DFT results

Within HSE06, CuCoPd$_2$As$_2$ (P$\bar{4}$m2) is found to have a volume of 14.8 Å³/atom.
Rb$_3$Mg$_2$PuCl$_9$ (P$\bar{3}$m1) was studied in r2SCAN+U, where its energy above hull equals 32 meV/atom and its density equals 3.40 g/cm³.
YHfRu2 (P4/mmm) was studied in r²SCAN, where its states at Fermi level with spin-orbit coupling equals 0.39 per eV per atom and its cohesive energy with spin-orbit coupling equals 6.18 eV/atom.
Within r2SCAN+U, Eu$_2$Pt$_3$Si$_5$ (Ibam) is found to have a mean spins with what they induce (Eu) of 6.99 μB.
the ZrSi$_2$(010)/Li$_3$TaO$_4$(001) interface was studied in r2SCAN+rVV10, where its shortest distance across equals 2.14 Å.
chalcopyrite-type ZnGeP$_2$ was studied in r²SCAN, where its formation energy equals -0.29 eV/atom. Experimentally, it has a formation enthalpy of -96.7 kJ/mol.
Neutral interstitial hydrogen (H$_{i}$) in Mg$_3$Zr (P4/mmm) (32-atom host supercell, Zr-rich regime) was studied in PBEsol, where its formation energy equals -0.83 eV.
YScRhPt (P4mm) was studied in r²SCAN, where its states at Fermi level with spin-orbit coupling equals 0.49 per eV per atom and its cohesive energy with spin-orbit coupling equals 5.72 eV/atom.
YPd$_4$In$_3$ (P4/mmm) was studied in r²SCAN, where its elastic constant (C11) equals 185 GPa, its elastic constant (C12) equals 73.4 GPa, its elastic constant (C13) equals 107 GPa, its elastic constant (C33) equals 147 GPa, its elastic constant (C44) equals 48.4 GPa and its elastic constant (C66) equals 25.3 GPa.
Fr$_2$VSe$_2$S (C2/m) was studied in r2SCAN+rVV10, where its formation energy equals -1.30 eV/atom.
Within r²SCAN, the NbMn$_4$P$_5$(10$\bar{1}$0) surface (P$\bar{6}$m2) (remark: perhaps lowered by a distortion) is found to have a surface energy of 1.41 J/m2.
Within PBEsol, MnIrPtAu (Pmmm) (remark: not the ground state) is found to have a lowest optical phonon at the zone centre (negative if imaginary) of 103.1 cm⁻¹.
Neutral gold on the gallium site (AuGa) (site 2 of 2) in Sc$_4$AuGa$_3$ (P4/mmm) (32-site supercell, all Δμ = 0 relative to the elemental phases) was studied in HSE06 (remark: doubtful: it includes the strain energy of another functional's geometry), where its formation energy equals -0.66 eV.
V3Cr5 (Cmmm) was studied in optB88-vdW, where its density of states within about 0.2 eV of the Fermi level equals 0.574 states/eV per atom.
Y$_3$Pd$_3$Ga$_2$ (Cmcm) was studied in r²SCAN, where its unscreened plasma energy of free electrons equals 3.18 eV, its least unscreened plasma energy over polarisations equals 2.44 eV, its lowest plasmon equals 13.00 eV, its plasmonic quality −ε1/ε2 at 633 nm equals 0.79, its sunlight absorbed by an opaque piece equals 36 % and its daylight through a 10 nm film equals 37 %.
Within r2SCAN + spin-orbit coupling, n-type carriers in BaZnOSe (Cmcm) is found to have a highest power factor over relaxation time (300 K) of 5.2 ×10¹⁰ W/(m K² s), a highest power factor over relaxation time (600 K) of 15 ×10¹⁰ W/(m K² s) and a highest power factor over relaxation time (900 K) of 26 ×10¹⁰ W/(m K² s).
Within r²SCAN, Ca$_8$Pt$_2$Ge (Cm) is found to have a states at Fermi level with spin-orbit coupling of 0.47 per eV per atom.
Within r²SCAN, Ti$_5$VCo$_4$ (P4/mmm) is found to have a site moments (V) of -1.38 μB.
Within PBEsol, ordered SrRhGe$_{0.5}$Si$_{0.5}$ (P4mm) (under biaxial strain of -1% in the (001) plane) is found to have a density of states within about 0.2 eV of the Fermi level of 0.519 states/eV per atom and a mean in-plane stress, positive in tension of -1.338 GPa.
Within r²SCAN, Sr$_2$Mn$_2$O$_4$Se (Pnma) (T/K = 600) is found to have a lattice thermal conductivity of 1.7 W/(m K), an isotopically pure lattice thermal conductivity of 1.8 W/(m K), a lattice thermal conductivity in 100 nm grains of 1.5 W/(m K), a lattice thermal diffusivity of 0.76 mm²/s, an isochoric heat capacity of 2.30 MJ/(m³ K) and a heat capacity weighted anharmonic linewidth percent of frequency of 3.7.
Fe$_2$ScSnO$_6$ (P1) was studied in r2SCAN+U, where its bulk modulus equals 187 GPa.
Within r²SCAN, Y$_3$Ag$_4$In$_2$ (C2/m) is found to have a volume of 23.1 Å³/atom.
Within r2SCAN + spin-orbit coupling, Mn$_5$Co (Cmmm) is found to have a magnetic anisotropy constant of 0.23 MJ/m³ and a magnetic anisotropy energy of 0.020 meV per magnetic atom.
Electrons in BaIn(BF4)F2 (P1) was studied in HSE06 + spin-orbit coupling, where its highest power factor over relaxation time (300 K) equals 3.7 ×10¹⁰ W/(m K² s), its highest power factor over relaxation time (600 K) equals 12 ×10¹⁰ W/(m K² s) and its highest power factor over relaxation time (900 K) equals 21 ×10¹⁰ W/(m K² s).